Simulation summary

| formula | symmetry | theory | remark | result |
|---|---|---|---|---|
| PtNi6Cu | P4/mmm, No. 123 | hybrid DFT (HSE06) | another spin order may be lower | net moment per formula unit 5.50 μB |
| Pb2TiO(AsO4)2 | P21/c | hybrid DFT (HSE06) | - | net moment 0.00 μB/formula unit |
| phosphorus oxybromide | R3m, No. 160 | r2SCAN+rVV10 | - | magnetic moment 0.00 μB per formula unit |
| Sc3Zn2Al | Cmmm, No. 65 | DFT (r2SCAN) | - | magnetic moment 0.00 μB/formula unit |
| RhCo2Sn | P4/mmm, No. 123 | WC | another spin order may be lower | total spin moment per formula unit 3.02 μB |
| RbNaAl2Se4 | C2 | r2SCAN+rVV10 | - | magnetic moment 0.00 μB/formula unit |
| Mn6FeSnN2 | P4/mmm | DFT (r2SCAN) | - | total magnetic moment per formula unit 17.3 μB |
| plutonium disilicide | Cmmm, No. 65 | optB86b-vdW | - | magnetic moment per formula unit 0.00 μB |
| Na3LiTi2O6 | P1 | hybrid DFT (HSE06) | - | total spin moment 0.00 μB/formula unit |
| Rb2ScF5 | P4/mmm | DFT (r2SCAN) | - | magnetic moment 0.00 μB per formula unit |
| Fe7Ni2 | P-3m1 | DFT (r2SCAN) | - | total magnetic moment per formula unit 21.37 μB |
| BaSrGdBiO6 | P-1, No. 2 | r2SCAN+rVV10 | the magnetic order is undecided | total magnetic moment per formula unit 0.00 μB |
| rubidium cyanate | Cmc21, No. 36 | DFT (r2SCAN) | - | magnetic moment 0.00 μB/formula unit |
| CoGa2Se4 | I-42m | TASK | - | total magnetic moment 0.00 μB/formula unit |
| ThBiSb | P4/nmm, No. 129 | r2SCAN+rVV10 | - | net moment per formula unit 0.00 μB |
| SrS3 | Aea2 | DFT (PBE) | - | magnetic moment per formula unit 0.00 μB |
| Cs3Sc6O4N4 | P21/m | r2SCAN+rVV10 | - | magnetic moment 0.00 μB/formula unit |
| MnIr2Al4 | R-3m, No. 166 | vdW-DF-cx | - | magnetic moment 3.06 μB/formula unit |
| CoCu3In2 | Cm, No. 8 | DFT (PBEsol) | another spin order may be lower | total spin moment 1.02 μB/formula unit |
| sodium tetratungstate | P-1, No. 2 | HSEsol | - | magnetic moment 0.00 μB per formula unit |
| KBeBAs2 | I-4m2 | r2SCAN+rVV10 | - | magnetic moment 0.00 μB/formula unit |
| SrNiRuAs2 | P4/nmm, No. 129 | DFT (r2SCAN) | - | total spin moment per formula unit 0.00 μB |
| Cd4TeS3 | I-42m, No. 121 | DFT (r2SCAN) | - | net moment 0.00 μB per formula unit |
| Ba2Ge4Te3Se7 | Ima2, No. 46 | r2SCAN+rVV10 | - | magnetic moment 0.00 μB per formula unit |
| V2CrRh5 | Imm2, No. 44 | DFT (PBEsol) | - | net moment 0.34 μB per formula unit |
| Cu3Te2Se | Pmm2 | r2SCAN+rVV10 | - | net magnetic moment 0.00 μB/formula unit |
| ZrNiIr | P63/mmc, No. 194 | DFT (r2SCAN) | - | total magnetic moment 0.00 μB per formula unit |
| CsFeGaF6 | C2, No. 5 | r2SCAN+U | - | magnetic moment 4.00 μB/formula unit |
| Sr2MnO3 | Immm, No. 71 | PBEsol+SOC | - | net magnetic moment 3.43 μB/formula unit |
| La6CoNiSn2 | I4/mmm, No. 139 | DFT (r2SCAN) | - | net magnetic moment per formula unit 0.00 μB |
| TaN | I4/mcm | DFT (r2SCAN) | - | net magnetic moment 0.00 μB/formula unit |
| Li2CoBe2 | I4/mmm | DFT (r2SCAN) | - | magnetic moment per formula unit 0.00 μB |